Within r2SCAN+rVV10, amorphous As39Se61 (remark: a learned potential made the glass; this method failed its lab check; its conductivities tend to be low) is found to have a Allen-Feldman thermal conductivity at 300 K of 0.147 W/(m K) and a thermal diffusivity at 300 K of 0.109 mm²/s. Within r2SCAN+rVV10, a-Ta2O5–Al2O3 (65 mol% Ta2O5, 35 mol% Al2O3) (remark: a learned potential made the glass; this method failed its lab check; its conductivities tend to be low) is found to have a Allen-Feldman thermal conductivity at 300 K of 0.729 W/(m K) and a thermal diffusivity at 300 K of 0.325 mm²/s. Within r2SCAN+rVV10, a-C63H22N7Si8 (mass density 1.987 g cm⁻³) (remark: a learned potential made the glass; this method failed its lab check; its conductivities tend to be low) is found to have a Allen-Feldman thermal conductivity at 300 K of 1.02 W/(m K) and a thermal diffusivity at 300 K of 0.593 mm²/s. a-SiO2–Li2O (88.3 mol% SiO2, 11.7 mol% Li2O) was studied in r2SCAN+rVV10 (remark: a learned potential made the glass; this method failed its lab check; its conductivities tend to be low), where its Allen-Feldman thermal conductivity at 300 K equals 0.956 W/(m K) and its thermal diffusivity at 300 K equals 0.519 mm²/s. Within r2SCAN+rVV10, a-ZrO2-GeO2-TeO2 (molar ratio 77:5:18) (remark: a learned potential made the glass; this method failed its lab check; its conductivities tend to be low) is found to have a Allen-Feldman thermal conductivity at 300 K of 0.853 W/(m K) and a thermal diffusivity at 300 K of 0.362 mm²/s. Within r2SCAN+rVV10, a-Ge23Sb42Te35 (at.%) (remark: a learned potential made the glass; this method failed its lab check; its conductivities tend to be low) is found to have a Allen-Feldman thermal conductivity at 300 K of 0.158 W/(m K) and a thermal diffusivity at 300 K of 0.125 mm²/s. a-HfO2–La2O3–Y2O3–SiO2 (65.4 mol% HfO2, 11.7 mol% La2O3, 11.7 mol% Y2O3, 11.1 mol% SiO2) was studied in r2SCAN+rVV10 (remark: a learned potential made the glass; this method failed its lab check; its conductivities tend to be low), where its Allen-Feldman thermal conductivity at 300 K equals 0.786 W/(m K) and its thermal diffusivity at 300 K equals 0.333 mm²/s. amorphous HfAl2O5 was studied in r2SCAN+rVV10 (remark: a learned potential made the glass; this method failed its lab check; its conductivities tend to be low), where its Allen-Feldman thermal conductivity at 300 K equals 0.996 W/(m K) and its thermal diffusivity at 300 K equals 0.398 mm²/s. Within r2SCAN+rVV10, a-Ta2O5–TiO2–ZrO2 (24.2 mol% Ta2O5, 41 mol% TiO2, 34.8 mol% ZrO2) (remark: a learned potential made the glass; this method failed its lab check; its conductivities tend to be low) is found to have a Allen-Feldman thermal conductivity at 300 K of 0.880 W/(m K) and a thermal diffusivity at 300 K of 0.357 mm²/s. Within r2SCAN+rVV10, a-Ga5Ge25Se70 (at.%) (remark: a learned potential made the glass; this method failed its lab check; its conductivities tend to be low) is found to have a Allen-Feldman thermal conductivity at 300 K of 0.150 W/(m K) and a thermal diffusivity at 300 K of 0.118 mm²/s. a-C74H26 (mass density 2.023 g cm⁻³) was studied in r2SCAN+rVV10 (remark: a learned potential made the glass; this method failed its lab check; its conductivities tend to be low), where its Allen-Feldman thermal conductivity at 300 K equals 1.29 W/(m K) and its thermal diffusivity at 300 K equals 0.726 mm²/s. Within r2SCAN+rVV10, a-H48Si52 (mass density 2.115 g cm⁻³) (remark: a learned potential made the glass; this method failed its lab check; its conductivities tend to be low) is found to have a Allen-Feldman thermal conductivity at 300 K of 0.583 W/(m K) and a thermal diffusivity at 300 K of 0.293 mm²/s. Within r2SCAN+rVV10, a-Ge20Te74Se6 (at.%) (remark: a learned potential made the glass; this method failed its lab check; its conductivities tend to be low) is found to have a Allen-Feldman thermal conductivity at 300 K of 0.123 W/(m K) and a thermal diffusivity at 300 K of 0.109 mm²/s. Within r2SCAN+rVV10, a-Ge7As15Se78 (at.%) (remark: a learned potential made the glass; this method failed its lab check; its conductivities tend to be low) is found to have a Allen-Feldman thermal conductivity at 300 K of 0.136 W/(m K) and a thermal diffusivity at 300 K of 0.105 mm²/s.